DFT results

r²SCAN+rVV10 gives Ag3NbS4 in P-43m an electron density of states mass of 3.1 m_e, an effective density of conduction states at 300 K of 1.3e+20 per cm³, a distance to the next conduction band of 0.31 eV, a hole mass of 0.83 m_e, a hole density of states mass of 2.1 m_e and an effective density of valence states at 300 K of 7.9e+19 per cm³.

r²SCAN predicts that Gd2InO7Sb in No. 74 has an electron density of states mass of 0.37 m_e, an effective density of conduction states at 300 K of 5.6e+18 per cm³, a distance to the next conduction band of its spin of 1.05 eV, a distance to the conduction bottom of the other spin of 0.00 eV, a hole mass of 1.3 m_e and a hole density of states mass of 1.6 m_e.

r²SCAN predicts that B4PtV3 in No. 47 has a log moment slope with log volume of 4.44 and a hydrostatic bulk modulus of 271 GPa.

r²SCAN predicts that ordered CaCu2Sn0.5Ge1.5 in No. 115 has a reflectance (450 nm) of 36 %, a reflectance (550 nm) of 48 %, a reflectance (633 nm) of 62 % and a reflectance (650 nm) of 64 %.

r²SCAN gives MgNd2O3 in No. 71 (spin-orbit: if heavy) a logarithmic mean energy of the phonons that couple in r2SCAN, with any correction for spin-orbit coupling of 25.4 meV and a product of λ and the phonons' mean square energy in r2SCAN, with any correction for spin-orbit coupling of 304 meV².

r²SCAN+rVV10 predicts that melt-quenched amorphous Hf0.85Si0.1Ta0.05O2.025 (remark: a learned potential made the glass) has a mean Born charge (Hf) of 5.01 e, a mean Born charge (O) of -2.42 e, a mean Born charge (Si) of 3.58 e and a mean Born charge (Ta) of 5.78 e.

r²SCAN gives Ca2LaCu2GaO7 in P1 a bulk over shear modulus of 2.12, a longitudinal sound speed of 6.15 km/s, a transverse sound speed of 3.31 km/s, a mean sound speed of 3.70 km/s, a Debye temperature of 472 K and a minimum lattice thermal conductivity of 1.3 W/(m K).

PBEsol predicts that Al3C3Lu in No. 194 has a calculated gap between filled and empty levels of 0.000 eV.

r²SCAN predicts that Cu2Gd2Tl in No. 65 has a states at the Fermi level of 0.69 per eV per atom.

r²SCAN predicts that Co2Si3 in P-4c2 has a states at the Fermi level per eV per atom of its element (Co 3d) of 0.79 and a states at the Fermi level per eV per atom of its element (Si 3p) of 0.20.

r²SCAN+rVV10 predicts that SnTe2 in No. 72 has an electrons per atom (filled shells, Sn 5s) of 1.4, a band centre from the valence band top (filled shells, Sn 5s) of -7.73 eV, an electrons per atom (filled shells, Sn 5p) of 2.2, an electrons per atom (filled shells, Te 5s) of 1.8, a band centre from the valence band top (filled shells, Te 5s) of -10.49 eV and an electrons per atom (filled shells, Te 5p) of 4.3.

r²SCAN gives FGdO3S in No. 11 a mean spins with what they induce (Gd) of 7 μB.